HSE06 with spin–orbit coupling predicts that hole carriers in trigonal SiC (P3m1) has a peak τ-scaled power factor σS²/τ at 300 K of 14 ×10¹⁰ W/(m K² s), a peak τ-scaled power factor σS²/τ at 600 K of 36 ×10¹⁰ W/(m K² s) and a peak τ-scaled power factor σS²/τ at 900 K of 66 ×10¹⁰ W/(m K² s).